Y-Cu-Al-Sn compound Y3CuAl3Sn2 in P-62m, no. 189 by r2SCAN -> density of states within about 0.2 eV of the Fermi energy 0.430 states/eV per atom
platinum cobalt lead oxide PtCoPb2O6 in R-3, no. 148 by HSE06 -> density of states within about 0.2 eV of the Fermi energy 0.356 states/eV per atom, DOS spin polarization near EF -0.88 %, highest spin magnetic moment among all atomic sites 2.726 μ_B
Sc2SnN in P63/mmc by HSE06 -> density of states within about 0.2 eV of the Fermi energy 0.262 states/eV per atom
silver copper aluminum selenide Ag2CuAlSe4 in I-4, no. 82, +3.6% [001] uniaxial strain by mTASK -> density of states within about 0.2 eV of the Fermi energy 0.741 states/eV per atom
Mg-Zr-Cu compound MgZrCu in P4/nmm, no. 129 by AM05 -> density of states within about 0.2 eV of the Fermi energy 0.451 states/eV per atom
Hf3TiN2 in Amm2, -1% biaxial strain in the (001) plane by HSE06 -> density of states within about 0.2 eV of the Fermi energy 0.299 states/eV per atom
Fe3CoSi4 in R3 by r2SCAN -> density of states within about 0.2 eV of the Fermi energy 0.403 states/eV per atom, DOS spin polarization near EF -68.09 %, highest spin magnetic moment among all atomic sites 1.161 μ_B
Cd-Au-Ga compound CdAu2Ga in P6_3/mmc, no. 194 by PBEsol -> density of states within about 0.2 eV of the Fermi energy 0.198 states/eV per atom
Ti4C3N in Cmmm, no. 65 by HSE06 -> density of states within about 0.2 eV of the Fermi energy 0.161 states/eV per atom
Sr2Hg4AlInSi2 in C2, no. 5 by HSE12 -> density of states within about 0.2 eV of the Fermi energy 0.184 states/eV per atom
Bf-TiB by WC -> density of states within about 0.2 eV of the Fermi energy 0.543 states/eV per atom, mean Fermi velocity ⟨vF⟩ 3.681 10⁵ m/s
V-Ru-Pt-Au compound VRuPtAu in Pmmm, no. 47, biaxially strained by -1.5% in the (100) plane by PBEsol -> density of states within about 0.2 eV of the Fermi energy 0.995 states/eV per atom, mean Fermi velocity ⟨vF⟩ 2.740 10⁵ m/s, DOS spin polarization near EF 48.92 %, highest spin magnetic moment among all atomic sites 0.866 μ_B, strain energy 7.532 meV per atom, mean in-plane stress (negative in compression) -5.747 GPa
molybdenum cobalt germanide MoCoGe in P6_3mc, no. 186, 6 GPa by LDA -> density of states within about 0.2 eV of the Fermi energy 1.056 states/eV per atom
iron boride FeB in P-6m2, no. 187, +0.75% [1-100] uniaxial strain by HSE12s -> density of states within about 0.2 eV of the Fermi energy 0.279 states/eV per atom, mean Fermi velocity ⟨vF⟩ 5.555 10⁵ m/s, strain energy 0.656 meV per atom, uniaxial normal stress (compression negative) 3.579 GPa
Ti2VSi2Ge in Cmmm, no. 65, (010)-oriented surface, 10.7 Å thick layer by HSE06 -> density of states within about 0.2 eV of the Fermi energy 0.339 states/eV per atom
Cu3CS4 in I-42m, +0.5% uniaxial strain along [001] by PBEsol (remark: doubtful: the average over energy may be far from the value at the Fermi level itself, and can even change the other way) -> density of states within about 0.2 eV of the Fermi energy 0.615 states/eV per atom